Calculated properties

LiH$_{2}$OCl (Pmma) by HSE06 hybrid DFT => unit-cell parameter a 5.881 angstrom, cell length b 3.856 angstrom, c-axis lattice parameter 5.023 angstrom
TiPdPtZn (I-4m2) by r2SCAN meta-GGA => number of electrons in occupied 3d states per Ti atom 2.9, occupied Ti 3d band center relative to the Fermi level -2.70 eV, number of electrons in occupied 4d states per Pd atom 9.3, occupied Pd 4d band center relative to the Fermi level -4.11 eV, number of electrons in occupied 5d states per Pt atom 9.0, occupied Pt 5d band center relative to the Fermi level -4.26 eV
Mg5Rh6Ga (Immm) by r2SCAN meta-GGA => g(E$_{F}$) 0.41 per eV per atom
VAgSb (P4/nmm) by r2SCAN meta-GGA => reflectivity for light of wavelength 450 nm 50 %, reflectivity for light of wavelength 550 nm 50 %, reflectivity for light of wavelength 633 nm 48 %, reflectivity for light of wavelength 650 nm 49 %
TiCoIrPt (Pmmm) by r2SCAN meta-GGA => nearest-neighbour bond length d(Co–Pt) 2.67 angstrom, nearest-neighbour bond length d(Ti–Ir) 2.67 angstrom
ZnAlSbTe (R3m), silicon replacing aluminum ($\mathrm{Si_{Al}}$) by DD-RSH-CAM (remark: further charges may be stable) => transition level (+/−) above E$_{v}$ 1.77 eV, transition level (+/−) below E$_{c}$ 0.51 eV
U$_{2}$N$_{2}$Po (I4/mmm) by r2SCAN meta-GGA => N(E$_{F}$) with SOC 0.40 per eV per atom
PdNi$_{2}$Zn (P4/mmm) by DFT (PBEsol) => compression modulus 190 GPa
CuIn$_{2}$Bi (R3m) by SCAN => calculated energy band gap 0.00 eV
BaCuO$_{2}$(111) (Cmcm) by r2SCAN meta-GGA => E$_{ad}$ (intact H$_{2}$, r2SCAN) -0.09 eV
Li$_{2}$PdO$_{2}$ (Immm), oxygen self-interstitial ($\mathrm{O_{i}}$) by r2SCAN with HSE06 band edges (remark: further charges may be stable) => full width at half maximum of the emission band at 300 K for hole capture at charge -1 0.43 eV
KFeS2 (C2/m) by HSE06 hybrid DFT => calculated minimum direct energy gap 2.62 eV
La$_{2}$Ru$_{3}$IrGe$_{4}$ (P-4m2) by r2SCAN meta-GGA => reflectivity for light of wavelength 450 nm 40 %, reflectivity for light of wavelength 550 nm 47 %, reflectivity for light of wavelength 633 nm 45 %, reflectivity for light of wavelength 650 nm 45 %
Zn$_{2}$NCl (Pna2$_{1}$) by r2SCAN meta-GGA (remark: has imaginary modes; without LO-TO splitting) => highest phonon wavenumber at q = 0 (without LO–TO splitting) 726 1/cm
CuNbO$_{3}$ (C2/m), +1% biaxial strain in the (001) plane by HSE06 hybrid DFT (remark: without LO-TO splitting) => highest phonon wavenumber at q = 0 (without LO–TO splitting) 929 1/cm
Zn$_{2}$P$_{2}$S$_{6}$ (P-1) by r2SCAN+rVV10 => principal component of the electric field gradient at the zinc site 3.93 ×10²¹ V/m², zinc electric field gradient (EFG) asymmetry parameter 0.83, Zn quadrupolar coupling magnitude 11.6 MHz, highest Zn NQR frequency 3.15 MHz, principal component of the electric field gradient at the phosphorus site 1.69 ×10²¹ V/m², phosphorus electric field gradient (EFG) asymmetry parameter 0.41